Calculated properties

| Compound | System | Theory | Remark | Result |
|---|---|---|---|---|
| PdGe/AlGaN$_2$(0001) interface | - | r2SCAN with HSE06 band edges | this method failed its lab check | electron barrier 2.01 eV; hole barrier 2.18 eV |
| Ni$_2$Si/Si(100) interface, with segregated Li | - | r2SCAN with HSE06 band edges | this method failed its lab check | electron barrier 0.49 eV; hole barrier 0.62 eV |
| monoclinic Ca$_3$WO$_6$(001) with an orthorhombic Ru$_2$Si(001) overlayer, lattice match 2 | - | r2SCAN+rVV10 with HSE06 band edges | this method failed a lab check: a barrier's change between two metals on one substrate | electron barrier 0.693 eV; hole barrier 3.93 eV |
| hexagonal AlN(10-10) with an orthorhombic V$_6$Si$_5$(010) overlayer | - | r2SCAN+rVV10 with HSE06 band edges | this method failed a lab check: a barrier's change between two metals on one substrate | electron barrier 2.52 eV; hole barrier 3.12 eV |
| tetragonal AgInS$_2$(110) with a hexagonal Hf$_5$Ge$_3$(10-10) overlayer | - | r2SCAN+rVV10 with HSE06 band edges | this method failed a lab check: a barrier's change between two metals on one substrate | electron barrier 0.504 eV; hole barrier 0.949 eV |
| NiSi2 on Si(110), with segregated Sr | - | r2SCAN with HSE06 band edges | this method failed its lab check | electron barrier 0.40 eV; hole barrier 0.72 eV |
| trigonal SiO$_2$(10-10) with a trigonal Sc$_2$C(10-10) overlayer | - | r2SCAN+rVV10 with HSE06 band edges | this method failed a lab check: a barrier's change between two metals on one substrate | electron barrier 1.84 eV; hole barrier 6.03 eV |
| P63/mmc Ti2AlN(0001) on Fm-3m HfO2(111) | - | r2SCAN+rVV10 with HSE06 band edges | this method failed a lab check: a barrier's change between two metals on one substrate | electron barrier 1.16 eV; hole barrier 4.27 eV |
| Rh(001) on Si-ended La2SiO5(010) (X1 oxyorthosilicate structure) | - | r2SCAN+rVV10 with HSE06 band edges | - | electron barrier 2.84 eV |
| rhombohedral In$_6$WO$_{12}$(12-3-1) with an orthorhombic Nb$_3$B$_4$(001) overlayer | - | r2SCAN+rVV10 with HSE06 band edges | this method failed a lab check: a barrier's change between two metals on one substrate | electron barrier 0.117 eV; hole barrier 3.60 eV |
| Pt3Sn(111) on Y2Si2O7(110) (thortveitite structure) | - | r2SCAN+rVV10 with HSE06 band edges | - | electron barrier 3.34 eV |
| Hf$_2$Si/Si(111) interface, with segregated F | - | r2SCAN with HSE06 band edges | this method failed its lab check | electron barrier 0.47 eV; hole barrier 0.65 eV |
| tetragonal ZnF$_2$(100) with a monoclinic MoTe$_2$(001) overlayer | - | r2SCAN+rVV10 with HSE06 band edges | this method failed a lab check: a barrier's change between two metals on one substrate | electron barrier 1.02 eV; hole barrier 5.13 eV |
| cubic Hg$_3$S$_2$Cl$_2$(100) with a cubic Pt(100) overlayer | - | r2SCAN+rVV10 with HSE06 band edges | this method failed a lab check: a barrier's change between two metals on one substrate | electron barrier 0.85 eV; hole barrier 2.23 eV |
| cubic ZnSe(110) with a hexagonal ZrB$_2$(10-11) overlayer | - | r2SCAN+rVV10 with HSE06 band edges | this method failed a lab check: a barrier's change between two metals on one substrate | electron barrier 0.443 eV; hole barrier 1.90 eV |
| Al_Si at the CoSi$_2$/Si(001) interface with 0.5 ML Co | 1.69·10¹⁴ at./cm² | r²SCAN | an idealized interface; this method failed its lab check | electron barrier 0.62 eV; hole barrier 0.16 eV |